DFT results

silicon dioxide (SiO2) (space group C222, no. 21) by r²SCAN -> elastic constant (C11) 64.3 GPa, elastic constant (C12) 33.3 GPa, elastic constant (C13) -11.4 GPa, elastic constant (C22) 83.3 GPa, elastic constant (C23) -21.4 GPa, elastic constant (C33) 53.2 GPa
C11H5F4NO (space group P-1) by r²SCAN+rVV10 -> elastic constant (C11) 28.9 GPa, elastic constant (C12) 13.9 GPa, elastic constant (C13) 10.3 GPa, elastic constant (C22) 35.3 GPa, elastic constant (C23) 19.3 GPa, elastic constant (C33) 20.8 GPa
Sc4C2As (space group Cmcm, no. 63) by r²SCAN -> elastic constant (C44) 76.2 GPa, elastic constant (C55) 92.8 GPa, elastic constant (C66) 96.6 GPa
CaMg2CrN4 (space group Pmn21, no. 31) by r²SCAN -> elastic constant (C11) 194 GPa, elastic constant (C12) 122 GPa, elastic constant (C13) 100 GPa, elastic constant (C22) 164 GPa, elastic constant (C23) 68.8 GPa, elastic constant (C33) 171 GPa
CsNdS2 (space group P63/mmc, no. 194) by r²SCAN+rVV10 -> elastic constant (C11) 78.1 GPa, elastic constant (C12) 27.9 GPa, elastic constant (C13) 25.7 GPa, elastic constant (C33) 80.5 GPa, elastic constant (C44) 24.2 GPa
Ba4Rh2In3 (space group C2/m, no. 12) by r²SCAN -> elastic constant (C11) 42.2 GPa, elastic constant (C12) 27.8 GPa, elastic constant (C13) 14.8 GPa, elastic constant (C22) 53.6 GPa, elastic constant (C23) 23.8 GPa, elastic constant (C33) 42.7 GPa
LaY2Ni4Ga2 (space group C2/m, no. 12) by r²SCAN -> elastic constant (C11) 128 GPa, elastic constant (C12) 70.3 GPa, elastic constant (C13) 77.5 GPa, elastic constant (C22) 167 GPa, elastic constant (C23) 79.7 GPa, elastic constant (C33) 143 GPa
BaAg2CuV2O8 (space group P-1, no. 2) by r²SCAN -> elastic constant (C44) 14.2 GPa, elastic constant (C55) 36.5 GPa, elastic constant (C66) 27.9 GPa, elastic constant (C14) 6.1 GPa, elastic constant (C15) 4.2 GPa, elastic constant (C16) -2.8 GPa
PbMn(PO4)2 (space group C2/m, no. 12) by r²SCAN+U -> elastic constant (C46) -12.5 GPa
YPd5P (space group P4/mmm) by r²SCAN -> elastic constant (C11) 214 GPa, elastic constant (C12) 151 GPa, elastic constant (C13) 104 GPa, elastic constant (C33) 242 GPa, elastic constant (C44) 34.6 GPa, elastic constant (C66) 78.6 GPa
MnRhS4 (space group P21/c, no. 14) by r²SCAN -> elastic constant (C46) -2.2 GPa
BaSc4Zn5 (space group P4/mmm, no. 123) by r²SCAN -> elastic constant (C11) 91.1 GPa, elastic constant (C12) 46.2 GPa, elastic constant (C13) 49.8 GPa, elastic constant (C33) 104 GPa, elastic constant (C44) 47.7 GPa, elastic constant (C66) 63.4 GPa
Sc3Ni2Cu (space group P-3m1, no. 164) by r²SCAN -> elastic constant (C11) 171 GPa, elastic constant (C12) 80.4 GPa, elastic constant (C13) 77.4 GPa, elastic constant (C33) 173 GPa, elastic constant (C44) 43.9 GPa, elastic constant (C14) -3.1 GPa
Ti3Pd4Sb4 (space group I-42m, no. 121) by r²SCAN -> elastic constant (C11) 155 GPa, elastic constant (C12) 101 GPa, elastic constant (C13) 97.7 GPa, elastic constant (C33) 153 GPa, elastic constant (C44) 50.0 GPa, elastic constant (C66) 54.8 GPa
InTiVF6 (space group C2/c, no. 15) by r²SCAN+U -> elastic constant (C44) 9.4 GPa, elastic constant (C55) 9.6 GPa, elastic constant (C66) 8.0 GPa, elastic constant (C15) -2.8 GPa, elastic constant (C25) 3.5 GPa, elastic constant (C35) 0.2 GPa
Fe2Sb3As (space group Pm, no. 6) by r²SCAN -> elastic constant (C44) 50.7 GPa, elastic constant (C55) 95.2 GPa, elastic constant (C66) 82.0 GPa, elastic constant (C15) 3.9 GPa, elastic constant (C25) 8.0 GPa, elastic constant (C35) -7.2 GPa